Cu2SCl [P-4m2, no. 115] was studied in r²SCAN, where its minimum principal-axis plasma energy ħω_p,min equals 1.86 eV, its plasma frequency anisotropy ωp,mid/ωp,max along the principal axes equals 1, its integrated solar absorptance A_sol of an optically flat surface equals 61 %, its localized surface plasmon resonance quality factor −ε1/ε2 at 555 nm equals 0.00 and its reflectance (555 nm) equals 13 %. Sr2LaO3 [I4/mmm, no. 139] was studied in r2SCAN+rVV10, where its minimum principal-axis plasma energy ħω_p,min equals 3.36 eV, its plasma frequency anisotropy ωp,mid/ωp,max along the principal axes equals 1, its integrated solar absorptance A_sol of an optically flat surface equals 50 %, its visible light transmittance of a film 10 nm thick equals 92 %, its localized surface plasmon resonance quality factor −ε1/ε2 at 633 nm equals 0.86 and its reflectance (633 nm) equals 45 %.